DFT results

Crystal  Space group  Functional  Remark  Total magnetic moment per formula unit [Bohr magnetons]
NiSi(BO3)2  R-3, rhombohedral  r2SCAN+U  the magnetic order is undecided  2.0
NbVS3Te  P3m1  LDA (VWN)  another spin order may be lower  0.64
VWS2Te2  P3m1, trigonal  r²SCAN  another spin order may be lower  1.00
orthorhombic copper germanate  Pmma, orthorhombic  rVV10  not the ground state  1.0
gallium(III) selenide  R-3m, rhombohedral  HSE06+D3  -  0.00
ZrFe  Cmcm  r²SCAN  -  0.00
PbBiO2F  C2/m  r²SCAN  -  0.00
PdCoGeSi  P4mm, tetragonal  PBEsol  -  0.11
monoclinic lithium metavanadate  -  r²SCAN  -  0.00
MnWP2O8  P21/m, monoclinic  r²SCAN  other calculations of this phase find no net moment  3.0
Fe2Co3Ga  P-3m1, trigonal  LDA  -  9.50
Na2CuO2  Cmc21, orthorhombic  r²SCAN  -  0.00
CaHf6C5Bi2  R-3m  r²SCAN  the magnetic order is undecided  0.89
Ba2RuTaO6  P4/mmm, tetragonal  revPBE  another spin order may be lower  1.01
Sr4Ti3O10  I4/mmm, tetragonal  r²SCAN  -  0.00
NdMn2Ge2  I4/mmm  r²SCAN  4f moments left out  0.00
Na2Ba2SnO5  P4/mmm, tetragonal  r²SCAN  -  0.00
Ba2TiTa2O6(BO3)2  R-3, rhombohedral  r2SCANh  -  0.00
GdAuAl4Ge2  R-3m  PBEsol+U  -  7.19
double perovskite Ba2ScNbO6  Fm-3m, cubic  r²SCAN  -  0.00
cesium hexachlorogermanate  Fm-3m, cubic  r2SCAN+rVV10  -  0.00
Zr6RuZn2  P-62m, hexagonal  r²SCAN  -  0.00
Li7Rh  I41/amd  r²SCAN  -  0.00
BaCo2Ge2  I4/mmm, tetragonal  r²SCAN  -  0.00